{"formula": "triclinic SnTaOF5", "sg": "P-1", "xc": "r2SCAN+rVV10", "unit-cell volume [Å³]": 230.7, "number of formula units Z": 2}
{"formula": "monoclinic Mg5S3Se2", "sg": "Cm", "xc": "r2SCAN", "unit-cell volume [Å³]": 481.2, "number of formula units Z": 2, "volume per atom [Å³]": 24.06}
{"formula": "cubic Sc4AgRh3", "sg": "Im-3m", "xc": "LDA", "unit-cell volume (Z = 2) [Å³]": 261.4, "volume per atom [Å³]": 16.34}
{"formula": "Cd3Se2Te", "sg": "P3m1", "xc": "PBEsol+D3", "unit-cell volume (12 atoms) [Å³]": 353.0}
{"formula": "B2 BeNi", "xc": "PBEsol", "unit-cell volume (2 atoms) [Å³]": 17.40, "volume per atom [Å³]": 8.698}
{"formula": "tetragonal NaMg2AlSe4", "sg": "I-42m", "xc": "PBEsol", "unit-cell volume (Z = 2) [Å³]": 417.8}
{"formula": "tetragonal Cu2STe", "sg": "P4mm", "xc": "r2SCAN+D3(BJ)", "unit-cell volume [Å³]": 76.32, "number of formula units Z": 1}
{"formula": "monoclinic SrAg2Te2", "sg": "C2/c", "xc": "HISS", "unit-cell volume [Å³]": 633.8, "number of atoms in the cell": 20, "volume per atom [Å³]": 31.69}
{"formula": "CoNi4Si10", "sg": "I4/m", "xc": "r2SCAN", "unit-cell volume [Å³]": 382.9, "number of atoms in the cell": 30}
{"formula": "Sn2ScTaO6", "sg": "P4/mmm", "xc": "PBE", "unit-cell volume [Å³]": 135.9, "number of atoms in the cell": 10, "volume per atom [Å³]": 13.59}
{"formula": "monoclinic CsRbLi4Br6", "sg": "C2/m", "xc": "PBEsol+D3(BJ)", "unit-cell volume [Å³]": 633.4, "number of atoms in the cell": 24, "volume per atom [Å³]": 26.39}
{"formula": "tetragonal Sr4SCl6", "sg": "P42/nmc", "xc": "r2SCAN+rVV10", "unit-cell volume [Å³]": 654.5, "number of formula units Z": 2, "volume per atom [Å³]": 29.75}
{"formula": "tetragonal W2Ni", "sg": "I4/mcm", "xc": "PBEsol", "unit-cell volume [Å³]": 166.5, "number of atoms in the cell": 12}
{"formula": "tetragonal KSi2BO6", "sg": "I41/a", "xc": "r2SCAN+rVV10", "unit-cell volume (160 atoms) [Å³]": 1982}
{"formula": "orthorhombic La3Cr3O8", "sg": "Pmmm", "xc": "r2SCAN", "unit-cell volume (Z = 1) [Å³]": 172.5}
{"formula": "Ga4InSb5", "sg": "Imm2", "xc": "r2SCAN", "unit-cell volume (20 atoms) [Å³]": 600.6}
{"formula": "tetragonal BaSrTe2", "sg": "P4/mmm", "xc": "PET-OMat-S+D3(BJ) (machine-learned potential)", "unit-cell volume [Å³]": 159.1, "number of formula units Z": 1}
{"formula": "orthorhombic CsTlCaBrI3", "sg": "Imm2", "xc": "TPSS", "unit-cell volume (14 atoms) [Å³]": 657.6}
{"formula": "tetragonal BaZnGa2Cd", "sg": "I-4m2", "xc": "SOGGA", "unit-cell volume [Å³]": 224.6, "number of atoms in the cell": 10}
{"formula": "monoclinic PdBr2F", "sg": "C2", "xc": "r2SCAN+rVV10", "unit-cell volume (Z = 4) [Å³]": 382.2, "volume per atom [Å³]": 23.89}
{"formula": "tetragonal CuMnBr4", "sg": "P-42c", "xc": "r2SCAN+rVV10", "unit-cell volume (12 atoms) [Å³]": 343.1}
{"formula": "cubic Mn3WO6", "sg": "Pa-3", "xc": "r2SCAN+U", "unit-cell volume [Å³]": 1042, "number of formula units Z": 8}
{"formula": "trigonal Pt2Pd3Ge2Si3", "sg": "P3m1", "xc": "PBEsol", "unit-cell volume [Å³]": 166.6, "number of atoms in the cell": 10}
{"formula": "tetragonal KAuS2", "sg": "P4/mbm", "xc": "HSE06", "unit-cell volume [Å³]": 203.8, "number of formula units Z": 2}